Compound & Space group & System & Theory & Isotropic surface stress f (tensile positive) [N/m] \\
\hline
silver zinc gallium sulfide AgZn2GaS4 & No. 121 & (101) slab, half a layer of Ag termination above S & r²SCAN & -0.2 \\
CsCu3S2 & P-3m1 & (0001) surface, ending in half a plane of Cs over S & r²SCAN+rVV10 & 0.0 \\
orthorhombic LaTiO3 & Pnma & (100) surface, ending in 2 O over La & r²SCAN & 2.4 \\
ilmenite-type BiAgO3 & - & (01-12) slab, O termination above O and Ag & r²SCAN & 3.5 \\